First-principles data

Calculations on NaReO2F4 [P-421m, tetragonal] with r2SCAN+rVV10 yield an energy above the convex hull of 0.0 meV/atom, an atomisation energy per atom of 4.73 eV/atom, a D_calc of 4.78 g/cm^3 and a ΔHf (incl. SOC) of -2.420 eV/atom. Calculations on S_O in monoclinic HfO2 [P21/c, monoclinic] with HSE06 (remark: S_O(+8) may not be converged) yield a μ_spin(q = +8) of 0 μB. With TM, we obtain for a sheet of Ni2SnTe2 a N(E) within ~0.2 eV of EF of 0.524 states/eV per atom. Calculations on Li5VCl8 [Cmmm, orthorhombic] with r2SCAN+U yield an average partial charge on lithium by Bader partitioning of 0.91 e, an average partial charge on vanadium by Bader partitioning of 1.78 e and an average partial charge on chlorine by Bader partitioning of -0.79 e. Calculations on CoCu2Ni [C2/m, monoclinic] with OFR2 yield a N(E) within ~0.4 eV of EF of 0.855 states/eV per atom, a spin polarization near the Fermi level of -42.72 % and a largest atomic spin magnetic moment of 1.666 μB. With HSE06, we obtain for YGeTaO6 [P-31c, trigonal] a calculated smallest valence-to-conduction band gap at the same k-point of 5.268 eV. With r2SCAN+U shifted to the HSE06 gap, we obtain for Sr3Fe2MoO9 [P-3m1, trigonal] an energy at which direct absorption first reaches 1 per micrometre of 3.19 eV, a calculated energy difference ΔE (absorption onset minus band gap) of 0.23 eV, an energy at which direct absorption first reaches 10 per micrometre of 3.56 eV, a direct contribution to the absorption coefficient at 589 nm of 0.00 per μm and an ideal solar cell efficiency for a 0.5 μm thick absorber with direct absorption only of 2.9 %. Calculations on InMo2O6 [C2/m, monoclinic] with r2SCAN yield a heat of formation of -2.02 eV/atom. With r2SCAN, we obtain for Cd5S4Te [I-4m2] a lowest zone-center optical phonon frequency (negative if imaginary) of 30.68 cm⁻¹, an orientation-averaged phonon thermal conductivity at 300 K of 4.722 W/(m K), a phonon thermal conductivity perpendicular to the c-axis at 300 K of 5.490 W/(m K) and an orientation-averaged phonon thermal conductivity at 300 K for isotopically pure material of 4.841 W/(m K). With HSE06, we obtain for C15H15FN2O2 [P-1, triclinic] a calculated electronic band gap of 4.32 eV. Calculations on LaRh2Sn [Pmmn] with r2SCAN yield an imaginary part of the interband dielectric function at 0.5 eV of 35, an imaginary part of the interband dielectric function at 0.75 eV of 40, an imaginary part of the interband dielectric function at 1 eV of 43, an imaginary part of the interband dielectric function at 1.25 eV of 33, an imaginary part of the interband dielectric function at 1.5 eV of 24 and an imaginary part of the interband dielectric function at 2 eV of 18. With r2SCAN+rVV10, we obtain for the (001) Ag2HgGeTe2S2 surface [C2, monoclinic] (a half-occupied layer of Hg termination above Te, from the bulk band edges) a surface ionization potential (IP) of 5.17 eV. Experimentally, BeSe (F-43m) has a band gap of 4.2 eV. Calculations on BeSe [P42/mnm, tetragonal] with HSE06 yield a calculated electronic band gap of 3.74 eV. Calculations on TiNbCo2 [P4/mmm, tetragonal] with r2SCAN yield a reflectivity (450 nm) of 52 %, a reflectivity (550 nm) of 49 %, a reflectivity (633 nm) of 51 % and a reflectivity (650 nm) of 51 %. Calculations on W2O5 [C2/c] (-3% biaxial strain in the (001) plane) with r2SCAN yield a N(E) within ~0.4 eV of EF of 0.316 states/eV per atom, a strain energy of 23.43 meV/atom and an average in-plane normal stress (+ tensile, − compressive) of -9.742 GPa. Calculations on LaCdPS [R-3m, rhombohedral] with PBEsol yield a lowest zone-center optical phonon frequency (negative if imaginary) of 52.88 cm⁻¹.